DFT results

Compound & Space group & System & Theory & Remark & Result \\
\hline
Ba2 S1 Se1 & R-3m, No. 166 & S-on-Se antisite & DD-RSH-CAM & - & (2+/0) transition level above the valence band 0.15 eV; (2+/0) transition level below the conduction band 3.44 eV \\
Mo1 Pt6 Zn1 & P4/mmm, No. 123 & - & r²SCAN & - & shear modulus G 97.4 GPa; tensile modulus 259 GPa; transverse contraction ratio 0.33; density ρ 18.4 g/cm^3; bulk modulus −V(∂P/∂V) 255 GPa; elastic anisotropy (universal index) 0.26 \\
C7H6N2O3 & P2_1/c, No. 14 & - & r2SCAN+rVV10 & - & average net Bader charge per C atom 0.13 e; average net Bader charge per H atom 0.19 e; average net Bader charge per O atom -0.59 e; average net Bader charge per N atom -0.15 e \\
amorphous Ta74Hf26 oxide & - & - & r2SCAN+rVV10 & a learned potential made the glass & optical relative permittivity ε_opt 4.32; static dielectric constant 19.4 \\